First-principles data

r2SCAN+rVV10 with dielectric-dependent hybrid r2SCAN band edges gives F-43m CuCl(110) on P-4m2 Si3Ge(112) [diamond structure (110)] (remark: this method missed its lab check) a VBO (film − the substrate) of -1.51 eV and a CBO (film − the substrate) of 0.73 eV.
r²SCAN gives Hf2Ir3Pt3 in Pmmm, no. 47 (remark: metallic, and in good metals electrons carry most of the heat) a ratio of bulk to shear moduli (K/G) of 1.81, a speed of longitudinal sound waves of 4.89 km s⁻¹, a transverse sound velocity of 2.76 km s⁻¹, a mean acoustic wave velocity of 3.07 km s⁻¹, a Θ_D of 366 K and a κ_L,min of 0.93 W m⁻¹ K⁻¹.
r²SCAN predicts that Rb2LaNb2O7 in Cmcm, no. 63 has a density of states at the Fermi energy of 0.10 per eV per atom.
HSE06 on a learned potential's paths predicts that V(Ba) migration in BaRu2O6 in P-31m, no. 162 (ion charge: 2, path: the easiest) has a migration barrier E_m of 2.28 eV.
GGA-PBEsol predicts that CsKNaLuF6 in I-4 has an average high-frequency dielectric constant of 2.223, a directionally averaged long-wavelength refractive index of 1.491 and a birefringence n_∥ − n_⊥ relative to the optic axis of 0.004.
HSE gives Ba2AlNbO6 in R-3m a computed band gap of 4.22 eV.
r²SCAN gives V3Ga in P4/mmm, no. 123 a density of states at the Fermi energy of 0.55 per eV per atom.
r²SCAN predicts that Tb5P2S3 in Immm, no. 71 has a reflectance difference between polarizations at 555 nm of 5 points.